crystal & space group & theory & reflectance (450 nm) [%] & reflectance (550 nm) [%] & reflectance (633 nm) [%] & reflectance (650 nm) [%] \\
\hline
PtCuAl & Fdd2, orthorhombic & r2SCAN meta-GGA & 50 & 52 & 57 & 58 \\
TiTa$_{2}$P & Cmcm, orthorhombic & r2SCAN meta-GGA & 50 & 52 & 54 & 54 \\
ScCuAs2 & I4/mmm & r2SCAN meta-GGA & 50 & 53 & 54 & 53 \\
NbSn5 & Pmma & r2SCAN meta-GGA & 66 & 66 & 66 & 66 \\
SrPd$_{4}$GaSn$_{2}$ & R-3m, rhombohedral & r2SCAN meta-GGA & 42 & 57 & 65 & 67 \\
Ca$_{2}$Ge$_{2}$Si & C2/m, monoclinic & r2SCAN meta-GGA & 42 & 40 & 41 & 40 \\
Hf$_{2}$IrGe & P2$_{1}$/m, monoclinic & r2SCAN meta-GGA & 43 & 47 & 50 & 50 \\
Ti$_{6}$GaC$_{4}$ & Cmcm, orthorhombic & r2SCAN meta-GGA & 48 & 48 & 49 & 49 \\
SrNi4B4 & P42/n & r2SCAN meta-GGA & 46 & 49 & 52 & 53 \\
D03 Fe$_{3}$Ga & - & r2SCAN meta-GGA & 50 & 58 & 57 & 57 \\
Rh5GeB2 & Immm & r2SCAN meta-GGA & 55 & 60 & 62 & 63 \\
ScPd$_{8}$Sb$_{2}$ & C2/m, monoclinic & r2SCAN meta-GGA & 52 & 53 & 54 & 55 \\